{"formula": "zinc-blende boron arsenide", "case": "electron transport", "xc": "PBEsol on HSE06 bands+SOC", "remark": "The power factor isn't converged with the carriers' mesh of wavevectors", "drift mobility at 300 K [cm²/(V s)]": 1900, "weighted carrier mobility at 300 K [cm²/(V s)]": 2400, "diffusivity at 300 K [cm²/s]": 49, "carrier momentum relaxation time τm at T = 300 K [fs]": 310, "acoustic phonon contribution to resistivity (to the nearest 5%)": 70, "m*_cond(300 K) [m_0]": 0.29}
{"formula": "Ga3AlN4", "sg": "Cm", "case": "electron transport", "xc": "PBEsol on HSE06 bands", "drift mobility at 300 K [cm²/(V s)]": 1400, "weighted carrier mobility at 300 K [cm²/(V s)]": 160, "diffusivity at 300 K [cm²/s]": 36, "carrier momentum relaxation time τm at T = 300 K [fs]": 190, "acoustic phonon contribution to resistivity (to the nearest 5%)": 15, "m*_cond(300 K) [m_0]": 0.24}